NbIrSe4 (#31) / r2SCAN+rVV10 / ratio of bulk modulus to shear modulus: 1.97 / longitudinal sound velocity: 3.15 km/s / vt: 1.73 km/s / average sound speed v_avg: 1.93 km/s / ΘD: 206 K / theoretical minimum κL: 0.47 W/m-K
BiMnO4 (#141) / r2SCAN+U / ratio of bulk modulus to shear modulus: 3.10 / longitudinal sound velocity: 5.07 km/s / vt: 2.41 km/s / average sound speed v_avg: 2.71 km/s / ΘD: 335 K / theoretical minimum κL: 0.95 W/m-K
C7H5N3O2 (P-1) / r2SCAN+rVV10 / ratio of bulk modulus to shear modulus: 2.17 / longitudinal sound velocity: 3.93 km/s / vt: 2.10 km/s / average sound speed v_avg: 2.35 km/s / ΘD: 325 K / theoretical minimum κL: 0.98 W/m-K
SrCaPdAu (#38) / DFT-r2SCAN (remark: metallic, and in good metals electrons carry most of the heat) / ratio of bulk modulus to shear modulus: 2.21 / longitudinal sound velocity: 3.36 km/s / vt: 1.79 km/s / average sound speed v_avg: 2.00 km/s / ΘD: 200 K / theoretical minimum κL: 0.44 W/m-K
TaNiGe (#62) / DFT-r2SCAN (remark: metallic, and in good metals electrons carry most of the heat) / ratio of bulk modulus to shear modulus: 2.63 / longitudinal sound velocity: 5.16 km/s / vt: 2.59 km/s / average sound speed v_avg: 2.91 km/s / ΘD: 359 K / theoretical minimum κL: 0.99 W/m-K
Mg6MnS8 (#225) / DFT-r2SCAN / ratio of bulk modulus to shear modulus: 1.48 / longitudinal sound velocity: 6.98 km/s / vt: 4.16 km/s / average sound speed v_avg: 4.61 km/s / ΘD: 520 K / theoretical minimum κL: 1.2 W/m-K
La2Mg4CoPt (#38) / DFT-r2SCAN (remark: metallic, and in good metals electrons carry most of the heat) / ratio of bulk modulus to shear modulus: 1.95 / longitudinal sound velocity: 4.02 km/s / vt: 2.22 km/s / average sound speed v_avg: 2.47 km/s / ΘD: 257 K / theoretical minimum κL: 0.58 W/m-K
Ti2Se (Pnnm) / DFT-r2SCAN (remark: metallic, and in good metals electrons carry most of the heat) / ratio of bulk modulus to shear modulus: 1.75 / longitudinal sound velocity: 6.28 km/s / vt: 3.58 km/s / average sound speed v_avg: 3.97 km/s / ΘD: 467 K / theoretical minimum κL: 1.2 W/m-K
Ta2V3Rh (#194) / DFT-r2SCAN (remark: metallic, and in good metals electrons carry most of the heat) / ratio of bulk modulus to shear modulus: 2.43 / longitudinal sound velocity: 5.59 km/s / vt: 2.88 km/s / average sound speed v_avg: 3.23 km/s / ΘD: 390 K / theoretical minimum κL: 1.0 W/m-K
CaScBi2 (#166) / r2SCAN+rVV10 (remark: metallic, and in good metals electrons carry most of the heat) / ratio of bulk modulus to shear modulus: 3.12 / longitudinal sound velocity: 3.12 km/s / vt: 1.48 km/s / average sound speed v_avg: 1.67 km/s / ΘD: 160 K / theoretical minimum κL: 0.35 W/m-K
BaCu2S2 (#139) / DFT-r2SCAN / ratio of bulk modulus to shear modulus: 2.26 / longitudinal sound velocity: 4.50 km/s / vt: 2.37 km/s / average sound speed v_avg: 2.65 km/s / ΘD: 295 K / theoretical minimum κL: 0.72 W/m-K
LaAu2GaAl (#129) / DFT-r2SCAN (remark: metallic, and in good metals electrons carry most of the heat) / ratio of bulk modulus to shear modulus: 2.79 / longitudinal sound velocity: 3.85 km/s / vt: 1.90 km/s / average sound speed v_avg: 2.13 km/s / ΘD: 230 K / theoretical minimum κL: 0.56 W/m-K
SrNiZrS3 (Cmcm) / DFT-r2SCAN / ratio of bulk modulus to shear modulus: 2.03 / longitudinal sound velocity: 5.29 km/s / vt: 2.88 km/s / average sound speed v_avg: 3.22 km/s / ΘD: 356 K / theoretical minimum κL: 0.85 W/m-K
Cu4O(AsO4)2 (#2) / DFT-r2SCAN / ratio of bulk modulus to shear modulus: 1.97 / longitudinal sound velocity: 5.00 km/s / vt: 2.75 km/s / average sound speed v_avg: 3.07 km/s / ΘD: 398 K / theoretical minimum κL: 1.1 W/m-K
CsAgBr2 (#63) / r2SCAN+rVV10 / ratio of bulk modulus to shear modulus: 2.72 / longitudinal sound velocity: 2.57 km/s / vt: 1.28 km/s / average sound speed v_avg: 1.44 km/s / ΘD: 133 K / theoretical minimum κL: 0.28 W/m-K
K2PdSe2 (#71) / r2SCAN+rVV10 / ratio of bulk modulus to shear modulus: 1.95 / longitudinal sound velocity: 3.67 km/s / vt: 2.02 km/s / average sound speed v_avg: 2.25 km/s / ΘD: 225 K / theoretical minimum κL: 0.48 W/m-K